DFT results

Ba3CrNb2O9 (barium chromium niobium oxide) in P-3m1, no. 164 was studied in r2SCAN+U, where its elastic constant (C11) equals 311 GPa, its elastic constant (C12) equals 104 GPa, its elastic constant (C13) equals 105 GPa, its elastic constant (C33) equals 313 GPa, its elastic constant (C44) equals 104 GPa and its elastic constant (C14) equals -1.3 GPa. Within DFT (r2SCAN), Sr2PtRuO6 (strontium platinum ruthenium oxide) in C2/m, no. 12 is found to have an elastic constant (C44) of 94.5 GPa, an elastic constant (C55) of 32.1 GPa, an elastic constant (C66) of 20.4 GPa, an elastic constant (C15) of -0.3 GPa, an elastic constant (C25) of 2.2 GPa and an elastic constant (C35) of 34.5 GPa. Ba3LaO4 (barium lanthanum oxide) in C2/m, no. 12 was studied in DFT (r2SCAN), where its elastic constant (C11) equals 134 GPa, its elastic constant (C12) equals 59.0 GPa, its elastic constant (C13) equals 53.5 GPa, its elastic constant (C22) equals 146 GPa, its elastic constant (C23) equals 52.4 GPa and its elastic constant (C33) equals 143 GPa. Within DFT (r2SCAN), ordered Mg0.5Zn0.5O in P3m1, no. 156 is found to have an elastic constant (C11) of 208 GPa, an elastic constant (C12) of 116 GPa, an elastic constant (C13) of 102 GPa, an elastic constant (C33) of 180 GPa, an elastic constant (C44) of 47.2 GPa and an elastic constant (C14) of -1.0 GPa. intermetallic La8In2Bi in C2/m, no. 12 was studied in DFT (r2SCAN), where its elastic constant (C46) equals 1.2 GPa. Within DFT (r2SCAN), Ba7Bi(BO3)6 in R-3, no. 148 is found to have an elastic constant (C15) of 4.4 GPa. Within DFT (r2SCAN), SrLa2TeO7 in P2_1/c, no. 14 is found to have an elastic constant (C44) of 48.5 GPa, an elastic constant (C55) of 64.9 GPa, an elastic constant (C66) of 67.0 GPa, an elastic constant (C15) of -2.5 GPa, an elastic constant (C25) of -5.5 GPa and an elastic constant (C35) of -16.5 GPa. Within DFT (r2SCAN), Pd6GeSb in P4/mmm, no. 123 is found to have an elastic constant (C11) of 219 GPa, an elastic constant (C12) of 139 GPa, an elastic constant (C13) of 140 GPa, an elastic constant (C33) of 223 GPa, an elastic constant (C44) of 59.6 GPa and an elastic constant (C66) of 56.9 GPa. Within DFT (r2SCAN), Ca2MgPt3Ge4 (calcium magnesium platinum germanide) in P-4m2, no. 115 is found to have an elastic constant (C11) of 132 GPa, an elastic constant (C12) of 68.5 GPa, an elastic constant (C13) of 94.0 GPa, an elastic constant (C33) of 146 GPa, an elastic constant (C44) of 37.7 GPa and an elastic constant (C66) of 24.9 GPa. Within r2SCAN+rVV10, Y2ScZrSb4 in P2/m is found to have an elastic constant (C46) of 24.3 GPa. Within DFT (r2SCAN), LiCe2HO3 in Immm, no. 71 is found to have an elastic constant (C44) of 97.3 GPa and an elastic constant (C66) of 61.4 GPa. indium(III) telluride in Imm2, no. 44 was studied in r2SCAN+rVV10 and r2SCAN, where its elastic constant (C44) equals 18.5 GPa, its elastic constant (C55) equals 19.1 GPa and its elastic constant (C66) equals 6.5 GPa. Within DFT (r2SCAN), Sr3IrC4 in C2/m is found to have an elastic constant (C44) of 27.6 GPa, an elastic constant (C55) of 41.1 GPa, an elastic constant (C66) of 15.1 GPa, an elastic constant (C15) of -33.3 GPa, an elastic constant (C25) of 11.5 GPa and an elastic constant (C35) of 16.7 GPa. Within DFT (r2SCAN), Cu2ZnSnSeS3 in P1 is found to have an elastic constant (C11) of 97.8 GPa, an elastic constant (C12) of 61.0 GPa, an elastic constant (C13) of 61.3 GPa, an elastic constant (C22) of 98.0 GPa, an elastic constant (C23) of 61.3 GPa and an elastic constant (C33) of 99.2 GPa. Within DFT (r2SCAN), L21 ScCu2Ga is found to have an elastic constant (C11) of 153 GPa, an elastic constant (C12) of 102 GPa and an elastic constant (C44) of 68.2 GPa. Within DFT (r2SCAN), intermetallic Y3RuRh2 in Cmmm, no. 65 is found to have an elastic constant (C11) of 179 GPa, an elastic constant (C12) of 98.5 GPa, an elastic constant (C13) of 77.7 GPa, an elastic constant (C22) of 179 GPa, an elastic constant (C23) of 78.2 GPa and an elastic constant (C33) of 198 GPa. Ca3RhC4 (calcium rhodium carbide) in C2/m, no. 12 was studied in DFT (r2SCAN), where its elastic constant (C46) equals 6.9 GPa. LiLa4CoO8 (lithium lanthanum cobalt oxide) in Cmmm, no. 65 was studied in r2SCAN+U, where its elastic constant (C44) equals 81.1 GPa, its elastic constant (C55) equals 96.7 GPa and its elastic constant (C66) equals 79.8 GPa. C22H18Cl2N2Pd in P-1, no. 2 was studied in r2SCAN+rVV10, where its elastic constant (C24) equals 1.0 GPa, its elastic constant (C25) equals 2.2 GPa, its elastic constant (C26) equals 0.4 GPa, its elastic constant (C34) equals 7.1 GPa, its elastic constant (C35) equals -0.1 GPa and its elastic constant (C36) equals 1.6 GPa. lead sulfide in Cmcm, no. 63 was studied in r2SCAN+rVV10 (remark: elastically unstable), where its elastic constant (C44) equals 15.8 GPa, its elastic constant (C55) equals 63.0 GPa and its elastic constant (C66) equals -3.2 GPa. Within DFT (r2SCAN), LaSc2Ga4 in Immm is found to have an elastic constant (C44) of 43.8 GPa, an elastic constant (C55) of 56.0 GPa and an elastic constant (C66) of 61.5 GPa. Within DFT (r2SCAN), CeDyS3 (cerium dysprosium sulfide) in Pnma, no. 62 is found to have an elastic constant (C44) of 43.8 GPa, an elastic constant (C55) of 41.9 GPa and an elastic constant (C66) of 50.4 GPa. Within DFT (r2SCAN), Mn5SiB2 in I4/mcm, no. 140 is found to have an elastic constant (C11) of 353 GPa, an elastic constant (C12) of 85.2 GPa, an elastic constant (C13) of 93.0 GPa, an elastic constant (C33) of 245 GPa, an elastic constant (C44) of 161 GPa and an elastic constant (C66) of 140 GPa. Within r2SCAN+rVV10, La6Bi3Sb2Te in C2/m, no. 12 is found to have an elastic constant (C44) of 60.0 GPa, an elastic constant (C55) of 26.1 GPa, an elastic constant (C66) of 22.3 GPa, an elastic constant (C15) of 17.3 GPa, an elastic constant (C25) of -9.3 GPa and an elastic constant (C35) of -7.6 GPa. intermetallic TiRh3Zn2 in Cmmm, no. 65 was studied in DFT (r2SCAN), where its elastic constant (C44) equals 99.8 GPa, its elastic constant (C55) equals 99.9 GPa and its elastic constant (C66) equals 63.7 GPa. Within r2SCAN+U, CaNi2O4 (calcium nickel oxide) in P2/c, no. 13 is found to have an elastic constant (C44) of 40.1 GPa, an elastic constant (C55) of 29.8 GPa, an elastic constant (C66) of 86.1 GPa, an elastic constant (C15) of 3.3 GPa, an elastic constant (C25) of 2.8 GPa and an elastic constant (C35) of 6.3 GPa. Within DFT (r2SCAN), intermetallic La2Ir3CuAl4 in P-4m2, no. 115 is found to have an elastic constant (C11) of 157 GPa, an elastic constant (C12) of 95.6 GPa, an elastic constant (C13) of 115 GPa, an elastic constant (C33) of 159 GPa, an elastic constant (C44) of 35.9 GPa and an elastic constant (C66) of 7.4 GPa. Within DFT (r2SCAN), Sc2MnGeSi in C2/m is found to have an elastic constant (C11) of 170 GPa, an elastic constant (C12) of 56.1 GPa, an elastic constant (C13) of 48.2 GPa, an elastic constant (C22) of 191 GPa, an elastic constant (C23) of 55.2 GPa and an elastic constant (C33) of 201 GPa. Within r2SCAN+U, CuCoCrF6 (copper cobalt chromium fluoride) in P-31c, no. 163 is found to have an elastic constant (C11) of 131 GPa, an elastic constant (C12) of 81.5 GPa, an elastic constant (C13) of 54.0 GPa, an elastic constant (C33) of 69.8 GPa, an elastic constant (C44) of 10.8 GPa and an elastic constant (C15) of -3.6 GPa. intermetallic NiPt4Zn5 in P4/mmm, no. 123 was studied in DFT (r2SCAN), where its elastic constant (C11) equals 313 GPa, its elastic constant (C12) equals 110 GPa, its elastic constant (C13) equals 167 GPa, its elastic constant (C33) equals 219 GPa, its elastic constant (C44) equals 90.7 GPa and its elastic constant (C66) equals 68.4 GPa. Within DFT (r2SCAN), Ti2MnPtSb2 (titanium manganese platinum antimonide) in R3m, no. 160 is found to have an elastic constant (C11) of 190 GPa, an elastic constant (C12) of 72.8 GPa, an elastic constant (C13) of 65.8 GPa, an elastic constant (C33) of 197 GPa, an elastic constant (C44) of 57.1 GPa and an elastic constant (C14) of -7.8 GPa. Within DFT (r2SCAN), MgV4S8 (magnesium vanadium sulfide) in P-1, no. 2 is found to have an elastic constant (C11) of 159 GPa, an elastic constant (C12) of 38.7 GPa, an elastic constant (C13) of 24.8 GPa, an elastic constant (C22) of 158 GPa, an elastic constant (C23) of 25.3 GPa and an elastic constant (C33) of 74.0 GPa.